First-principles data

Within DFT-r2SCAN, WCo2Pt in I-4m2 is found to have a unscreened plasma energy of free electrons of 3.75 eV, a least unscreened plasma energy over polarisations of 3.10 eV, a sunlight absorbed by an opaque piece of 41 %, a daylight through a 10 nm film of 13 %, a width of hyperbolic range of 0.00 eV and a mean interband ε2 from 800 to 2500 nm of 41.